Li2CoW2O8 (P-1) by r2SCAN+U => C45 1.6 GPa, C46 7.8 GPa, C56 -12.9 GPa
GeNF (Cmc2₁, No. 36) by r2SCAN+rVV10 => formation energy relative to the convex hull 29 meV per atom, cohesive energy 4.46 eV per atom, ρ_calc 4.63 g cm⁻³
Sr₂Ir₄InGe₃ (P-4m2, No. 115) by r²SCAN => volume per atom 19.5 Å3/atom
KTl2CdCl5 (Immm) by r2SCAN+rVV10 => formation energy relative to the convex hull 69 meV per atom, cohesive energy 2.98 eV per atom, ρ_calc 4.45 g cm⁻³, formation energy with SOC -1.440 eV per atom
FrLuTe₄ (P4/nbm, No. 125) by r2SCAN+rVV10 => main component V_zz of the EFG tensor at Te 71.1 ×10²¹ V/m², η of the EFG at Te 0.23
Sr₃Ca₄ (Immm, No. 71) by r²SCAN => spin polarisation P(E_F) -9 %
CuCd₂GaS₄ (Cm, No. 8), conduction electrons by HSE06 + spin-orbit coupling => highest power factor normalised by the relaxation time at room temperature 1.7 ×10¹⁰ W/(m K² s), highest power factor normalised by the relaxation time at 600 K 4.8 ×10¹⁰ W/(m K² s), highest power factor normalised by the relaxation time at 900 K 8.9 ×10¹⁰ W/(m K² s)
Cu2Au8Sn (Cmmm) by r²SCAN => average QTAIM atomic volume of Cu 11.0 Å³, average QTAIM atomic volume of Au 19.3 Å³, average QTAIM atomic volume of Sn 15.8 Å³
Cs₂LiRhH₆ (P-3m1, No. 164) by r²SCAN => formation enthalpy -0.48 eV per atom
Pca21 HfO2(100) on Pm-3m Ca3SnO(100) by r2SCAN+rVV10 => interface separation energy 1.28 J/m², closest atomic contact across the interface 2.12 angstrom, interface dipole potential 2.34 eV
IrRh₂NiAl₄ (R-3m, No. 166) by r²SCAN => mean density of states in a window of roughly ±0.2 eV centred on E_F 0.619 states/eV per atom
ZrCu₄Al (P6/mmm, No. 191) by r²SCAN => volume per atom 14.2 Å3/atom